Calculations on In6S7 (P21/m) with r2SCAN + spin-orbit coupling (remark: The undoped crystal's own electrons and holes change the coefficient by 10 μV/K or more up to 10¹⁸ per cm³ at 600 K and up to 10¹⁹ at 900 K, and the second set's often at heavier doping and lower temperature too. Those values, of which some even have their sign reversed, hang on the gap, and on giving electrons and holes the same relaxation time. r2SCAN usually makes a gap too narrow. HSE06 gives these bands a gap of 0.81 eV) yield an electrical conductivity per relaxation time σ/τ of the undoped material in its most conductive direction at room temperature of 0.00017 ×10¹⁸ per Ω m s, an electrical conductivity per relaxation time σ/τ of the undoped material in its most conductive direction at 600 K of 0.044 ×10¹⁸ per Ω m s, an electrical conductivity per relaxation time σ/τ of the undoped material in its most conductive direction at 900 K of 0.38 ×10¹⁸ per Ω m s, an undoped σ/τ along the second-best conducting axis at room temperature of 0.00016 ×10¹⁸ per Ω m s, an undoped σ/τ along the second-best conducting axis at 600 K of 0.040 ×10¹⁸ per Ω m s and an undoped σ/τ along the second-best conducting axis at 900 K of 0.31 ×10¹⁸ per Ω m s. With r2SCAN + spin-orbit coupling, we obtain for TlPrTe₂ (R3̄m, rhombohedral) (remark: The undoped crystal's own electrons and holes change the coefficient by 10 μV/K or more up to 10¹⁸ per cm³ at 900 K, and the second set's often at heavier doping and lower temperature too. Those values hang on the gap, and on giving electrons and holes the same relaxation time. r2SCAN usually makes a gap too narrow. In the DFT code and without spin-orbit coupling, HSE06 gives these bands a gap of 0.95 eV) a 600 K conductivity-to-relaxation-time ratio (undoped) of 0.011 ×10¹⁸ per Ω m s and a 900 K conductivity-to-relaxation-time ratio (undoped) of 0.16 ×10¹⁸ per Ω m s. Calculations on Ge₂As₂Se₅ (P3̄m1, trigonal) with HSE06 + spin-orbit coupling yield a 600 K conductivity-to-relaxation-time ratio (undoped) of 0.018 ×10¹⁸ per Ω m s and a 900 K conductivity-to-relaxation-time ratio (undoped) of 0.28 ×10¹⁸ per Ω m s. With r2SCAN + spin-orbit coupling, we obtain for orthorhombic Cu₂GeSe₃ (remark: The undoped crystal's own electrons and holes change the coefficient by 10 μV/K or more up to 10²¹ per cm³ at 300 K, up to 10²¹ at 600 K and up to 10²¹ at 900 K, and the second set's often at heavier doping and lower temperature too. Those values, of which some even have their sign reversed, hang on the overlap, and on giving electrons and holes the same relaxation time. r2SCAN can close a real gap) a conductivity-to-relaxation-time ratio (undoped, c direction, 300 K) of 17 ×10¹⁸ per Ω m s, a conductivity-to-relaxation-time ratio (undoped, c direction, 600 K) of 19 ×10¹⁸ per Ω m s and a conductivity-to-relaxation-time ratio (undoped, c direction, 900 K) of 22 ×10¹⁸ per Ω m s. With HSE06 + spin-orbit coupling, we obtain for AgSnAsTe₃ (P2₁/m, monoclinic) a 300 K conductivity-to-relaxation-time ratio (undoped) of 0.00016 ×10¹⁸ per Ω m s, a 600 K conductivity-to-relaxation-time ratio (undoped) of 0.084 ×10¹⁸ per Ω m s and a 900 K conductivity-to-relaxation-time ratio (undoped) of 0.82 ×10¹⁸ per Ω m s. Calculations on Cu2MgSnSe4 (I-4) with HSE06 + spin-orbit coupling yield an intrinsic a-axis conductivity per unit relaxation time (σa/τ) at T = 600 K of 0.00054 ×10¹⁸ per Ω m s, a conductivity-to-relaxation-time ratio (undoped, c direction, 600 K) of 0.00048 ×10¹⁸ per Ω m s and a conductivity-to-relaxation-time ratio (undoped, c direction, 900 K) of 0.018 ×10¹⁸ per Ω m s. Calculations on CsCl-type RuSi (Pm-3m) with r2SCAN + spin-orbit coupling (remark: The undoped crystal's own electrons and holes change the coefficient by 10 μV/K or more up to 10²⁰ per cm³ at 300 K, up to 10²¹ at 600 K and up to 10²¹ at 900 K, and the second set's often at heavier doping and lower temperature too. Those values, of which some even have their sign reversed, hang on the overlap, and on giving electrons and holes the same relaxation time. HSE06 gives these bands no gap) yield a 300 K conductivity-to-relaxation-time ratio (undoped) of 610 ×10¹⁸ per Ω m s, a 600 K conductivity-to-relaxation-time ratio (undoped) of 620 ×10¹⁸ per Ω m s and a 900 K conductivity-to-relaxation-time ratio (undoped) of 630 ×10¹⁸ per Ω m s. With HSE06 + spin-orbit coupling, we obtain for SrYCuTe₃ (Cmcm, orthorhombic) an intrinsic a-axis conductivity per unit relaxation time (σa/τ) at T = 600 K of 0.00038 ×10¹⁸ per Ω m s, an intrinsic a-axis conductivity per unit relaxation time (σa/τ) at T = 900 K of 0.017 ×10¹⁸ per Ω m s, an undoped electrical conductivity over relaxation time along the b axis at 600 K of 0.00015 ×10¹⁸ per Ω m s, an undoped electrical conductivity over relaxation time along the b axis at 900 K of 0.0071 ×10¹⁸ per Ω m s, a conductivity-to-relaxation-time ratio (undoped, c direction, 600 K) of 0.00023 ×10¹⁸ per Ω m s and a conductivity-to-relaxation-time ratio (undoped, c direction, 900 K) of 0.0095 ×10¹⁸ per Ω m s. With HSE06 + spin-orbit coupling, we obtain for Ge₄Se₃S (Pmn2₁, orthorhombic) a 600 K conductivity-to-relaxation-time ratio (undoped) of 0.00021 ×10¹⁸ per Ω m s and a 900 K conductivity-to-relaxation-time ratio (undoped) of 0.016 ×10¹⁸ per Ω m s. With r2SCAN + spin-orbit coupling, we obtain for Hf₂ZrNi₄Bi₄ (I4̄2m, tetragonal) (remark: The undoped crystal's own electrons and holes change the coefficient by 10 μV/K or more up to 10¹⁸ per cm³ at 600 K and up to 10²⁰ at 900 K, and the second set's often at heavier doping and lower temperature too. Those values, of which some even have their sign reversed, hang on the gap, and on giving electrons and holes the same relaxation time. HSE06 gives these bands a gap of 0.63 eV) an intrinsic a-axis conductivity per unit relaxation time (σa/τ) at room temperature of 3.2e-05 ×10¹⁸ per Ω m s, an intrinsic a-axis conductivity per unit relaxation time (σa/τ) at T = 600 K of 0.030 ×10¹⁸ per Ω m s, an intrinsic a-axis conductivity per unit relaxation time (σa/τ) at T = 900 K of 0.40 ×10¹⁸ per Ω m s, a conductivity-to-relaxation-time ratio (undoped, c direction, 300 K) of 2.4e-05 ×10¹⁸ per Ω m s, a conductivity-to-relaxation-time ratio (undoped, c direction, 600 K) of 0.029 ×10¹⁸ per Ω m s and a conductivity-to-relaxation-time ratio (undoped, c direction, 900 K) of 0.41 ×10¹⁸ per Ω m s. With r2SCAN + spin-orbit coupling, we obtain for ScB₂C₂ (Pbam, orthorhombic) (remark: The undoped crystal's own electrons and holes change the coefficient by 10 μV/K or more up to 10²¹ per cm³ at 300 K, up to 10²¹ at 600 K and up to 10²¹ at 900 K, and the second set's often at heavier doping and lower temperature too. Those values, of which some even have their sign reversed, hang on the overlap, and on giving electrons and holes the same relaxation time. r2SCAN can close a real gap) an intrinsic a-axis conductivity per unit relaxation time (σa/τ) at room temperature of 290 ×10¹⁸ per Ω m s, an intrinsic a-axis conductivity per unit relaxation time (σa/τ) at T = 600 K of 290 ×10¹⁸ per Ω m s, an intrinsic a-axis conductivity per unit relaxation time (σa/τ) at T = 900 K of 290 ×10¹⁸ per Ω m s, an undoped electrical conductivity over relaxation time along the b axis at room temperature of 260 ×10¹⁸ per Ω m s, an undoped electrical conductivity over relaxation time along the b axis at 600 K of 260 ×10¹⁸ per Ω m s and an undoped electrical conductivity over relaxation time along the b axis at 900 K of 260 ×10¹⁸ per Ω m s. With r2SCAN + spin-orbit coupling, we obtain for Sr₃TeS₂ (P3̄m1, trigonal) a 900 K conductivity-to-relaxation-time ratio (undoped) of 0.00021 ×10¹⁸ per Ω m s. Calculations on BaSrTi₂N₄ (P4mm, tetragonal) with r2SCAN + spin-orbit coupling (remark: The undoped crystal's own electrons and holes change the coefficient by 10 μV/K or more up to 10¹⁸ per cm³ at 900 K, and the second set's often at heavier doping and lower temperature too. Those values hang on the gap, and on giving electrons and holes the same relaxation time. r2SCAN usually makes a gap too narrow. HSE06 gives these bands a gap of 1.83 eV) yield a 600 K conductivity-to-relaxation-time ratio (undoped) of 0.00044 ×10¹⁸ per Ω m s and a 900 K conductivity-to-relaxation-time ratio (undoped) of 0.025 ×10¹⁸ per Ω m s. With HSE06 + spin-orbit coupling, we obtain for ScAsS₃ (Pnma, orthorhombic) a 900 K conductivity-to-relaxation-time ratio (undoped) of 0.00098 ×10¹⁸ per Ω m s. Calculations on Ba₂NiPtO₆ (P3̄m1, trigonal) with r2SCAN+U + spin-orbit coupling (remark: The undoped crystal's own electrons and holes change the coefficient by 10 μV/K or more up to 10¹⁹ per cm³ at 900 K, and the second set's often at heavier doping and lower temperature too. Those values, of which some even have their sign reversed, hang on the gap, and on giving electrons and holes the same relaxation time. HSE06 gives these bands a gap of 2.47 eV; The holes are so heavy that they may hop rather than move in bands, which the calculation assumes) yield a 600 K conductivity-to-relaxation-time ratio (undoped) of 0.00011 ×10¹⁸ per Ω m s and a 900 K conductivity-to-relaxation-time ratio (undoped) of 0.0083 ×10¹⁸ per Ω m s. With HSE06 + spin-orbit coupling, we obtain for rhombohedral BiI₃ a 900 K conductivity-to-relaxation-time ratio (undoped) of 0.00017 ×10¹⁸ per Ω m s. Calculations on litharge (PbO) with HSE06 + spin-orbit coupling yield an intrinsic a-axis conductivity per unit relaxation time (σa/τ) at T = 900 K of 0.00011 ×10¹⁸ per Ω m s and a conductivity-to-relaxation-time ratio (undoped, c direction, 900 K) of 0.00011 ×10¹⁸ per Ω m s. With HSE06 + spin-orbit coupling, we obtain for Zn₃In₂S₆ (P3m1, trigonal) an intrinsic a-axis conductivity per unit relaxation time (σa/τ) at T = 600 K of 0.0031 ×10¹⁸ per Ω m s and an intrinsic a-axis conductivity per unit relaxation time (σa/τ) at T = 900 K of 0.057 ×10¹⁸ per Ω m s. With r2SCAN + spin-orbit coupling, we obtain for Nb3Ru5B2 (P4/mbm) (remark: The undoped crystal's own electrons and holes change the coefficient by 10 μV/K or more up to 10²¹ per cm³ at 300 K, up to 10²¹ at 600 K and up to 10²¹ at 900 K, and the second set's often at heavier doping and lower temperature too. Those values hang on the overlap, and on giving electrons and holes the same relaxation time. r2SCAN can close a real gap) an intrinsic a-axis conductivity per unit relaxation time (σa/τ) at room temperature of 31 ×10¹⁸ per Ω m s, an intrinsic a-axis conductivity per unit relaxation time (σa/τ) at T = 600 K of 30 ×10¹⁸ per Ω m s, an intrinsic a-axis conductivity per unit relaxation time (σa/τ) at T = 900 K of 30 ×10¹⁸ per Ω m s, a conductivity-to-relaxation-time ratio (undoped, c direction, 300 K) of 390 ×10¹⁸ per Ω m s, a conductivity-to-relaxation-time ratio (undoped, c direction, 600 K) of 390 ×10¹⁸ per Ω m s and a conductivity-to-relaxation-time ratio (undoped, c direction, 900 K) of 390 ×10¹⁸ per Ω m s. Calculations on La₂OTe₂ (Ibam, orthorhombic) with HSE06 + spin-orbit coupling yield an intrinsic a-axis conductivity per unit relaxation time (σa/τ) at room temperature of 7.9e-06 ×10¹⁸ per Ω m s, an intrinsic a-axis conductivity per unit relaxation time (σa/τ) at T = 600 K of 0.0061 ×10¹⁸ per Ω m s, an intrinsic a-axis conductivity per unit relaxation time (σa/τ) at T = 900 K of 0.072 ×10¹⁸ per Ω m s, an undoped electrical conductivity over relaxation time along the b axis at room temperature of 8.7e-06 ×10¹⁸ per Ω m s, an undoped electrical conductivity over relaxation time along the b axis at 600 K of 0.0073 ×10¹⁸ per Ω m s and an undoped electrical conductivity over relaxation time along the b axis at 900 K of 0.092 ×10¹⁸ per Ω m s. Calculations on SrZrSe₃ (Pnma, orthorhombic) with r2SCAN + spin-orbit coupling (remark: The undoped crystal's own electrons and holes change the coefficient by 10 μV/K or more up to 10¹⁸ per cm³ at 600 K and up to 10¹⁹ at 900 K, and the second set's often at heavier doping and lower temperature too. Those values hang on the gap, and on giving electrons and holes the same relaxation time. r2SCAN usually makes a gap too narrow. HSE06 gives these bands a gap of 0.69 eV) yield a conductivity-to-relaxation-time ratio (undoped, c direction, 300 K) of 0.00037 ×10¹⁸ per Ω m s, a conductivity-to-relaxation-time ratio (undoped, c direction, 600 K) of 0.032 ×10¹⁸ per Ω m s and a conductivity-to-relaxation-time ratio (undoped, c direction, 900 K) of 0.16 ×10¹⁸ per Ω m s. Calculations on BaAg₂ZrS₄ (I222, orthorhombic) with r2SCAN + spin-orbit coupling yield a 600 K conductivity-to-relaxation-time ratio (undoped) of 0.00012 ×10¹⁸ per Ω m s and a 900 K conductivity-to-relaxation-time ratio (undoped) of 0.0077 ×10¹⁸ per Ω m s. Calculations on VAs2 (C2/m) with r2SCAN + spin-orbit coupling (remark: The undoped crystal's own electrons and holes change the coefficient by 10 μV/K or more up to 10²¹ per cm³ at 300 K, up to 10²¹ at 600 K and up to 10²¹ at 900 K, and the second set's often at heavier doping and lower temperature too. Those values, of which some even have their sign reversed, hang on the overlap, and on giving electrons and holes the same relaxation time. r2SCAN can close a real gap. HSE06 gives these bands no gap) yield a 300 K conductivity-to-relaxation-time ratio (undoped) of 28 ×10¹⁸ per Ω m s, a 600 K conductivity-to-relaxation-time ratio (undoped) of 34 ×10¹⁸ per Ω m s and a 900 K conductivity-to-relaxation-time ratio (undoped) of 41 ×10¹⁸ per Ω m s. Calculations on chalcopyrite CuInTe₂ with HSE06 + spin-orbit coupling yield a 600 K conductivity-to-relaxation-time ratio (undoped) of 0.0011 ×10¹⁸ per Ω m s and a 900 K conductivity-to-relaxation-time ratio (undoped) of 0.026 ×10¹⁸ per Ω m s. Calculations on AgTiVO₅ (C2/c, monoclinic) with r2SCAN + spin-orbit coupling (remark: The undoped crystal's own electrons and holes change the coefficient by 10 μV/K or more up to 10¹⁸ per cm³ at 900 K, and the second set's often at heavier doping and lower temperature too. Those values hang on the gap, and on giving electrons and holes the same relaxation time. r2SCAN usually makes a gap too narrow. HSE06 gives these bands a gap of 2.74 eV; The holes are so heavy that they may hop rather than move in bands, which the calculation assumes) yield an electrical conductivity per relaxation time σ/τ of the undoped material in its most conductive direction at 900 K of 0.0014 ×10¹⁸ per Ω m s, an undoped σ/τ along the second-best conducting axis at 900 K of 0.00068 ×10¹⁸ per Ω m s and a smallest principal value of intrinsic σ/τ at 900 K of 0.00046 ×10¹⁸ per Ω m s. Calculations on arsenopyrite-type RhP2 (P21/c) with r2SCAN + spin-orbit coupling (remark: The undoped crystal's own electrons and holes change the coefficient by 10 μV/K or more up to 10¹⁹ per cm³ at 600 K and up to 10¹⁹ at 900 K, and the second set's often at heavier doping and lower temperature too. Those values hang on the gap, and on giving electrons and holes the same relaxation time. r2SCAN usually makes a gap too narrow. HSE06 gives these bands a gap of 0.81 eV) yield a 300 K conductivity-to-relaxation-time ratio (undoped) of 0.00068 ×10¹⁸ per Ω m s, a 600 K conductivity-to-relaxation-time ratio (undoped) of 0.17 ×10¹⁸ per Ω m s and a 900 K conductivity-to-relaxation-time ratio (undoped) of 1.4 ×10¹⁸ per Ω m s. With r2SCAN + spin-orbit coupling, we obtain for Ba₂SrCaSb₂O (Immm, orthorhombic) (remark: The undoped crystal's own electrons and holes change the coefficient by 10 μV/K or more up to 10¹⁹ per cm³ at 900 K, and the second set's often at heavier doping and lower temperature too. Those values hang on the gap, and on giving electrons and holes the same relaxation time. r2SCAN usually makes a gap too narrow. HSE06 gives these bands a gap of 0.76 eV) a conductivity-to-relaxation-time ratio (undoped, c direction, 300 K) of 3.7e-06 ×10¹⁸ per Ω m s, a conductivity-to-relaxation-time ratio (undoped, c direction, 600 K) of 0.0021 ×10¹⁸ per Ω m s and a conductivity-to-relaxation-time ratio (undoped, c direction, 900 K) of 0.021 ×10¹⁸ per Ω m s. Calculations on Ba3CaBi2O9 (P-3m1) with r2SCAN + spin-orbit coupling (remark: The undoped crystal's own electrons and holes change the coefficient by 10 μV/K or more up to 10¹⁹ per cm³ at 600 K and up to 10²⁰ at 900 K, and the second set's often at heavier doping and lower temperature too. Those values, of which some even have their sign reversed, hang on the gap, and on giving electrons and holes the same relaxation time. r2SCAN usually makes a gap too narrow. HSE06 gives these bands a gap of 1.38 eV) yield an intrinsic a-axis conductivity per unit relaxation time (σa/τ) at room temperature of 0.00013 ×10¹⁸ per Ω m s, an intrinsic a-axis conductivity per unit relaxation time (σa/τ) at T = 600 K of 0.070 ×10¹⁸ per Ω m s, an intrinsic a-axis conductivity per unit relaxation time (σa/τ) at T = 900 K of 0.69 ×10¹⁸ per Ω m s, a conductivity-to-relaxation-time ratio (undoped, c direction, 300 K) of 0.00010 ×10¹⁸ per Ω m s, a conductivity-to-relaxation-time ratio (undoped, c direction, 600 K) of 0.054 ×10¹⁸ per Ω m s and a conductivity-to-relaxation-time ratio (undoped, c direction, 900 K) of 0.50 ×10¹⁸ per Ω m s. Calculations on Hf₂ZrPt₄Sb₄ (I4̄2m, tetragonal) with r2SCAN + spin-orbit coupling (remark: The undoped crystal's own electrons and holes change the coefficient by 10 μV/K or more up to 10¹⁸ per cm³ at 900 K, and the second set's often at heavier doping and lower temperature too. Those values hang on the gap, and on giving electrons and holes the same relaxation time. HSE06 gives these bands a gap of 1.33 eV) yield an intrinsic a-axis conductivity per unit relaxation time (σa/τ) at T = 600 K of 0.00011 ×10¹⁸ per Ω m s, an intrinsic a-axis conductivity per unit relaxation time (σa/τ) at T = 900 K of 0.0093 ×10¹⁸ per Ω m s, a conductivity-to-relaxation-time ratio (undoped, c direction, 600 K) of 0.00010 ×10¹⁸ per Ω m s and a conductivity-to-relaxation-time ratio (undoped, c direction, 900 K) of 0.0086 ×10¹⁸ per Ω m s. Calculations on LiYGa₄ (P6̄m2, hexagonal) with HSE06 + spin-orbit coupling yield an intrinsic a-axis conductivity per unit relaxation time (σa/τ) at room temperature of 80 ×10¹⁸ per Ω m s, an intrinsic a-axis conductivity per unit relaxation time (σa/τ) at T = 600 K of 83 ×10¹⁸ per Ω m s, an intrinsic a-axis conductivity per unit relaxation time (σa/τ) at T = 900 K of 88 ×10¹⁸ per Ω m s, a conductivity-to-relaxation-time ratio (undoped, c direction, 300 K) of 57 ×10¹⁸ per Ω m s, a conductivity-to-relaxation-time ratio (undoped, c direction, 600 K) of 58 ×10¹⁸ per Ω m s and a conductivity-to-relaxation-time ratio (undoped, c direction, 900 K) of 61 ×10¹⁸ per Ω m s. With r2SCAN + spin-orbit coupling, we obtain for Sn3S4 (R-3m) (remark: The undoped crystal's own electrons and holes change the coefficient by 10 μV/K or more up to 10²¹ per cm³ at 300 K, up to 10²¹ at 600 K and up to 10²¹ at 900 K, and the second set's often at heavier doping and lower temperature too. Those values hang on the overlap, and on giving electrons and holes the same relaxation time. r2SCAN can close a real gap. HSE06 gives these bands no gap) an intrinsic a-axis conductivity per unit relaxation time (σa/τ) at room temperature of 130 ×10¹⁸ per Ω m s, an intrinsic a-axis conductivity per unit relaxation time (σa/τ) at T = 600 K of 140 ×10¹⁸ per Ω m s, an intrinsic a-axis conductivity per unit relaxation time (σa/τ) at T = 900 K of 150 ×10¹⁸ per Ω m s, a conductivity-to-relaxation-time ratio (undoped, c direction, 300 K) of 46 ×10¹⁸ per Ω m s, a conductivity-to-relaxation-time ratio (undoped, c direction, 600 K) of 46 ×10¹⁸ per Ω m s and a conductivity-to-relaxation-time ratio (undoped, c direction, 900 K) of 47 ×10¹⁸ per Ω m s. With HSE06 + spin-orbit coupling, we obtain for HfSe₃ (P2₁/m, monoclinic) an electrical conductivity per relaxation time σ/τ of the undoped material in its most conductive direction at 600 K of 0.013 ×10¹⁸ per Ω m s, an electrical conductivity per relaxation time σ/τ of the undoped material in its most conductive direction at 900 K of 0.30 ×10¹⁸ per Ω m s, an undoped σ/τ along the second-best conducting axis at 600 K of 0.0045 ×10¹⁸ per Ω m s, an undoped σ/τ along the second-best conducting axis at 900 K of 0.097 ×10¹⁸ per Ω m s, a smallest principal value of intrinsic σ/τ at 600 K of 0.00044 ×10¹⁸ per Ω m s and a smallest principal value of intrinsic σ/τ at 900 K of 0.0084 ×10¹⁸ per Ω m s.